| Formula | Space group | Case | Method | Result |
|---|---|---|---|---|
| rhombohedral Ba2PbB6O12 | R-3c, no. 167 | at T = 300 K | DFT (r2SCAN) | constant-volume heat capacity 1.89 MJ/(m³ K) |
| monoclinic CaNiP4O12 | C2/c, no. 15 | at T = 300 K | r2SCAN+U | constant-volume heat capacity 2.08 MJ/(m³ K) |
| orthorhombic CaLaO(BO3) | Pnma, no. 62 | at T = 300 K | DFT (r2SCAN) | constant-volume heat capacity 2.07 MJ/(m³ K); heat-capacity-weighted anharmonic linewidth (% of frequency) 4.6 |